Simulation summary

| crystal | symmetry | system | method | remark | result |
|---|---|---|---|---|---|
| VNi3Li2O8 | R3m | - | r²SCAN | - | crystallographic density Dx 4.63 g cm⁻³; energy relative to competing phases 133 meV/atom; E_coh 4.82 eV atom⁻¹ |
| Ga | Cmce | at 5 GPa | r²SCAN | doubtful | average Fermi velocity 8.772 10⁵ m/s |